First-principles data

With r2SCAN+rVV10, we obtain for the (510) surface of AgCdGaTe3 (space group C2221) (remark: perhaps lowered by a distortion) a surface energy per unit area of 0.4 J/m2.
With DFT-r2SCAN, we obtain for InCm2SbO7 (space group Imma) a Cm 5f orbital occupancy per atom of 7.1, an occupied Cm 5f band center relative to the VBM of -1.26 eV, a 5s orbital population per Sb atom (occupied states) of 0.7, an occupied Sb 5s band centre relative to the VBM of -8.70 eV, a 5p orbital population per Sb atom (occupied states) of 1.1 and an occupied Sb 5p band centre relative to the VBM of -5.41 eV.
With DFT-r2SCAN, we obtain for BaIrTe3 (space group Pnma, #62) a cell volume per atom of 31 A^3/atom.
With r2SCAN+rVV10, we obtain for C28H30MnN4O8 (space group P-1, #2) a main component V_zz of the EFG tensor at Mn of -2.35 ×10²¹ V/m², a η_Q(Mn) of 0.36, a Mn quadrupolar coupling magnitude of 18.7 MHz and a position of the highest-frequency peak in the manganese NQR spectrum of 5.48 MHz.
With r2SCAN with HSE06 band edges, we obtain for a crystalline VN electrode on a-HfO2, with 4.5 O/nm² at the interface (remark: a learned potential made the glass; doubtful) a p-type SBH of 2.695 eV.
With r2SCAN+rVV10, we obtain for PtTe (space group R-3m) a perceptual lightness L* of 80, a CIELAB a* of -2, a b* (CIELAB color) of 0.00 and a C* (CIELAB color) of 2.
Calculations on Cl5Tl3Zn (space group I4/mcm, #140) with r2SCAN+rVV10 (remark: has imaginary modes; without LO-TO splitting) yield a top zone-centre optical mode of 293 1/cm.
With r2SCAN with independent particles and HSE06's gap, at long wavelengths, we obtain for Ga2Se5 (space group I4/m, #87) a Δn(ω→0) in the IPA of 0.739 and a n(0) (IPA) of 3.26.
Calculations on AuBiOS (space group P2_1, #4) with DFT-r2SCAN yield a 6s orbital population per Bi atom (occupied states) of 1.8, an occupied Bi 6s band centre relative to the VBM of -9.70 eV, a 6p orbital population per Bi atom (occupied states) of 1.5, an occupied Bi 6p band centre relative to the VBM of -4.52 eV, a 5d orbital population per Au atom (occupied states) of 9.5 and an occupied Au 5d band centre relative to the VBM of -3.34 eV.
Calculations on chalcopyrite AgFeSe2 with vdW-DF2 (remark: in its own antiferromagnetic order) yield a net magnetization of 0.0 Bohr magnetons per atom.
Calculations on H2ILa (space group R-3m, #166) with r2SCAN+rVV10 yield a m_h* (ab plane) of 0.88 m_0.
With r2SCAN+rVV10, we obtain for Pm-3m MgAg(110) on Pnma YScO3(001) a closest atomic contact across the interface of 1.97 Å and an interface dipole (ID) of 1.27 eV.
With r2SCAN+rVV10, we obtain for Ag2I4Te (space group C2/m, #12) an E_form of -0.1 eV atom⁻¹.
Calculations on NdCoSi (space group P4/nmm) with DFT-r2SCAN yield a reflectivity for light of wavelength 450 nm of 37 %, a reflectivity for light of wavelength 550 nm of 50 %, a reflectivity for light of wavelength 633 nm of 47 % and a reflectivity for light of wavelength 650 nm of 47 %.
With DFT-r2SCAN, we obtain for pseudobrookite O5Sc2Ti an avg. Bader vol. (Sc) of 8.6 Å³, an avg. Bader vol. (Ti) of 7.2 Å³ and an avg. Bader vol. (O) of 15.1 Å³.
With PBEsol+D3, we obtain for BaSr4La4 (space group I4/mmm) a calculated E_gap of 0.0 eV.
Calculations on Si9Sn (space group R3m, #160) with HSEsol (remark: doubtful: the gap is so narrow that the bands may be inverted) yield a hole eff. mass (directional harmonic avg.) of 0.234 m_0.
Calculations on Ag4CuPd7 (space group P-3m1, #164) with DFT-r2SCAN yield a main component V_zz of the EFG tensor at Cu of -1.74 ×10²¹ V/m², a η_Q(Cu) of 0.00, a Cu quadrupolar coupling magnitude of 9.24 MHz and a position of the highest-frequency peak in the copper NQR spectrum of 4.62 MHz.
Calculations on Ag2Zn3 (space group R-3m) with DFT-r2SCAN yield an intraband plasma frequency of 8.27 eV, a v_F,rms of 12.5 ×10⁵ m/s, an electrical resistivity times electron MFP of 9.52 ×10⁻¹⁶ Ω m², a smallest principal plasma frequency of 8.06 eV, a Drude plasma energy (maximum over directions) of 8.68 eV and an electrical resistivity times electron mean free path (ρ·λ) for transport along the best axis of 9.38 ×10⁻¹⁶ Ω m².
With DFT-r2SCAN, we obtain for Rh3Y2Zr (space group P-3m1, #164) a Re ε_r at 633 nm wavelength of -1.7 and an absorptive part ε_2 of the complex permittivity for 633 nm light of 13.
With DFT-r2SCAN, we obtain for Hf3OZr (space group Pm-3m, #221) a density of states at the Fermi energy including spin-orbit interaction of 0.64 per eV per atom and a cohesive energy per atom with spin-orbit coupling (SOC) of 6.41 eV atom⁻¹.
Calculations on amorphous Si0.7La0.3O1.85 with DFT-r2SCAN (remark: a learned potential made the glass) yield an energy of formation per atom of -3.160 eV atom⁻¹.
With DFT-r2SCAN, we obtain for silver indium sulfide (space group R-3m, #166) an explicit (electron-phonon) part of the temperature derivative of the energy gap at room temperature of -0.05 meV/K, a zero-point vibrational correction to the bandgap without lattice expansion of -52 meV and an electron-phonon renormalization of the band gap at room temperature (fixed lattice) of -57 meV.
With r2SCAN+rVV10, we obtain for MgSnTe2 (space group P3m1, #156) an average Bader charge of Mg of 1.59 e, an average Bader charge of Sn of 0.74 e and an average Bader charge of Te of -1.16 e.
Calculations on AlFe14Ti (space group Cmmm, #65) with DFT-r2SCAN yield a mass density of 7.40 g/cm3, a formation energy with respect to competing phases of 16 meV per atom, a cohesive energy per atom of 4.68 eV atom⁻¹ and a DOS at the Fermi level of 0.53 per eV per atom.
With DFT-r2SCAN, we obtain for AsAuO4 (space group I-4, #82) a refractive index for light polarized perpendicular to the c axis of 2.307 and a refractive index for light polarized along the c axis of 1.799.
With DFT-r2SCAN, we obtain for Er2K3O6Sm (space group C2/m, #12) an energy separation between the two highest valence bands of 0.00 eV.
With DFT-r2SCAN, we obtain for vacancy-assisted diffusion of substitutional Zn on Zr sites in rock salt zirconium nitride (space group Fm-3m, #225) (remark: The lowest form has the vacancy as far from the guest as the definition allows, so they may repel, and be kept together only by the definition) a 3D migration barrier of 3.58 eV and a max. E_TS over solute jumps of 0.52 eV.
Calculations on half-Heusler HfRhSb (space group F-43m, #216) with r2SCAN with spin–orbit coupling (remark: The undoped crystal's own electrons and holes change the coefficient by 10 μV/K or more up to 10¹⁸ per cm³ at 900 K, and the second set's often at heavier doping and lower temperature too. Those values hang on the gap, and on giving electrons and holes the same relaxation time. HSE06 gives these bands a gap of 1.44 eV) yield an intrinsic thermopower at 600 K with a scattering rate proportional to the density of states of 774 uV/K and an intrinsic thermopower at 900 K with a scattering rate proportional to the density of states of 502 uV/K.
With DFT-r2SCAN, we obtain for AsPt4Sb3 (space group P-6m2, #187) a density of states at the Fermi energy including spin-orbit interaction of 0.49 per eV per atom.
Calculations on LiLu2IrO6 (space group P21/c) with DFT-r2SCAN yield a Lu quadrupolar coupling magnitude of 1799 MHz and a position of the highest-frequency peak in the lutetium NQR spectrum of 356 MHz.
With DFT-r2SCAN, we obtain for Al4BaO7 (space group Pmn2_1, #31) (absolute temperature 300 K) a 50% quantile of the κ_L-weighted phonon frequency distribution for a 100 nm grain size of 260 1/cm and a 90% quantile of the κ_L-weighted phonon frequency distribution for a 100 nm grain size of 509 1/cm.